cubic LuRuZn4 (F-43m) | HSE | unit cell volume (Z = 4): 366.7 Å³
tetragonal Hf8V (I4/mmm) | r²SCAN | unit cell volume: 381.0 Å³ | number of atoms in the cell: 18 | volume per atom: 21.17 Å³
β-TaRu | optB88-vdW | unit cell volume (Z = 1): 31.80 Å³
orthorhombic ScCuAu (Cmcm) | r²SCAN | unit cell volume: 207.0 Å³ | number of atoms in the cell: 12
trigonal CdZn2Te3 (P3m1) | Stillinger-Weber (force field) | unit cell volume: 180.8 Å³ | number of atoms in the cell: 6 | volume per atom: 30.13 Å³
tetragonal SmRh2Ge2 (I4/mmm) | r²SCAN | unit cell volume (Z = 2): 177.8 Å³
monoclinic Na2TaNbO6 (Pm) | MACE-MPA-0+D3(BJ) (machine-learned potential) (remark: doubtful) | unit cell volume: 126.5 Å³ | number of formula units Z: 1 | volume per atom: 12.65 Å³
tetragonal LaCu2Ge2 (I4/mmm) | PET-OMat-S (machine-learned potential) | unit cell volume: 182.9 Å³ | number of atoms in the cell: 10
ZrVZn (P-4m2) | r²SCAN | unit cell volume (Z = 4): 201.4 Å³
trigonal TeAsCl (P3m1) | HSE06+D3 | unit cell volume: 80.40 Å³ | number of formula units Z: 1
Lu2ScInN4 (I-4m2) | r²SCAN | unit cell volume: 204.9 Å³ | number of atoms in the cell: 16 | volume per atom: 12.81 Å³
trigonal CdMnS2 (P-3m1) | GGA-PBE (remark: not the ground state) | unit cell volume: 77.31 Å³ | number of formula units Z: 1 | volume per atom: 19.33 Å³
orthorhombic tungstia (Pbcn) | GGA-PBEsol | unit cell volume: 437.8 Å³ | number of atoms in the cell: 32 | volume per atom: 13.68 Å³
CuIrNiAl (R3m) | optB88-vdW | unit cell volume (hexagonal axes): 308.9 Å³ | number of formula units Z: 6 | volume per atom: 12.87 Å³
monoclinic Ni3SiSe (P21/m) | r²SCAN+rVV10 | unit cell volume: 133.6 Å³ | number of formula units Z: 2
rhombohedral KCa(OH)3 (R3c) | r²SCAN+rVV10 | unit cell volume (hexagonal axes): 580.8 Å³ | number of formula units Z: 6
orthorhombic SrAg2SnS4 (I222) | r²SCAN | unit cell volume (16 atoms): 384.7 Å³
tetragonal CuNi3O4 (I4/mmm) | HSE | unit cell volume: 147.2 Å³ | number of formula units Z: 2 | volume per atom: 9.200 Å³
rhombohedral lithium osmate (R-3c) | GGA-PBEsol | unit cell volume (hexagonal axes, 30 atoms): 292.6 Å³
tetragonal W2GeP (P4mm) | SOGGA11 | unit cell volume: 60.25 Å³ | number of formula units Z: 1
tetragonal Li2Be2GeS (P4mm) | GGA-PBE | unit cell volume (6 atoms): 83.57 Å³
tetragonal SnGeO4 (P-421m) | CHGNet 0.3.0+D3(BJ) (machine-learned potential) | unit cell volume: 131.4 Å³ | number of formula units Z: 2
monoclinic Sr4MgRh (C2/c) | r²SCAN | unit cell volume: 909.8 Å³ | number of formula units Z: 4
B4N3P (P-43m) | r²SCAN+D3(BJ) | unit cell volume (8 atoms): 58.14 Å³